We ran r2SCAN meta-GGA on monoclinic As2IrRhTi2 (space group Pm, #6) and found that its cell volume V is 406.3 Å³ and its number of atoms in the cell is 24.
When rhombohedral InO3Sc (space group R32, #155) is calculated with r2SCAN meta-GGA, the cell volume V (hexagonal axes) is 370.0 Å³ and the number of atoms in the cell is 30.
We ran GGA-PBEsol on hexagonal FeMnO6Y2 (space group P-6m2, #187) (remark: not the ground state) and found that its cell volume V is 122.5 Å³ and its number of atoms in the cell is 10.
We ran r2SCAN meta-GGA on LiCoAl5 (space group P4/mmm) and found that its cell volume V is 106.2 Å³ and its number of atoms in the cell is 7.
We ran PET-OMAD-S (machine-learned potential) on ScGaN2 (space group I41/amd) and found that its cell volume V is 166.4 Å³ and its number of formula units Z is 4.
When trigonal Pt3SSe5 (space group P3m1, #156) is calculated with rev-vdW-DF2, the cell volume V (9 atoms) is 181.0 Å³ and the volume per atom is 20.11 Å³.
When monoclinic H5LaPu (space group Cc, #9) is calculated with r2SCAN meta-GGA, the cell volume V (Z = 4) is 329.8 Å³.
We ran SG4 on orthorhombic ordered Cd0.2Zn0.8Te (space group Imm2, #44) and found that its cell volume V is 580.8 Å³, its number of atoms in the cell is 20 and its volume per atom is 29.04 Å³.
When trigonal Mg3S4Te2Zn3 (space group P3m1, #156) is calculated with GGA-PBEsol, the cell volume V (Z = 1) is 285.4 Å³ and the volume per atom is 23.79 Å³.
We ran r2SCAN meta-GGA on rhombohedral Bi4Pb2Sb2Te11 (space group R3m, #160) and found that its cell volume V (hexagonal axes) is 2025 Å³, its number of atoms in the cell is 57 and its volume per atom is 35.52 Å³.
When orthorhombic Be2Ir2Pr (space group Fddd, #70) is calculated with r2SCAN meta-GGA, the cell volume V is 659.2 Å³, the number of atoms in the cell is 40 and the volume per atom is 16.48 Å³.
We ran r2SCAN meta-GGA on rhombohedral CHfNZr (space group R3m, #160) and found that its cell volume V (hexagonal axes) is 147.7 Å³ and its number of atoms in the cell is 12.
When BaTiSe3 (space group P3m1) is calculated with PBEsol+U, the cell volume V (5 atoms) is 131.9 Å³.
We ran HSEsol on chalcopyrite CuGaTe2 (space group I-42d) and found that its cell volume V is 426.6 Å³ and its number of formula units Z is 4.
We ran TM on hexagonal AlC2SiW2 (space group P63/mmc, #194) and found that its cell volume V is 135.7 Å³, its number of atoms in the cell is 12 and its volume per atom is 11.31 Å³.
When tetragonal CoPd3 (space group P4/mmm, #123) is calculated with r2SCAN meta-GGA, the cell volume V is 56.28 Å³, the number of formula units Z is 1 and the volume per atom is 14.07 Å³.
When cubic HfMoNb2 (space group F-43m, #216) is calculated with r2SCAN meta-GGA, the cell volume V is 289.0 Å³ and the number of formula units Z is 4.
We ran r2SCAN meta-GGA on orthorhombic As3BiTi2 (space group Fmm2, #42) and found that its cell volume V (24 atoms) is 450.6 Å³ and its volume per atom is 18.78 Å³.
When Cd3Te2S (space group P3m1) is calculated with r2SCAN meta-GGA, the cell volume V (6 atoms) is 190.6 Å³ and the volume per atom is 31.77 Å³.
We ran r2SCAN meta-GGA on CaGa2SiO6 (space group P21/c) and found that its cell volume V is 447.2 Å³, its number of formula units Z is 4 and its volume per atom is 11.18 Å³.
We ran r2SCAN meta-GGA on tetragonal CaHfPt2 (space group P4/mmm, #123) and found that its cell volume V (Z = 1) is 79.90 Å³.
We ran GGA-PBEsol on orthorhombic Nb5Ta4W (space group Amm2, #38) and found that its cell volume V is 346.9 Å³ and its number of formula units Z is 2.
When monoclinic O7Si2SnZr (space group C2, #5) is calculated with SevenNet-0 (machine-learned potential), the cell volume V (22 atoms) is 291.4 Å³.
When monoclinic BiLa4PSe2 (space group P2/m, #10) is calculated with r2SCAN+rVV10, the cell volume V (8 atoms) is 240.4 Å³ and the volume per atom is 30.05 Å³.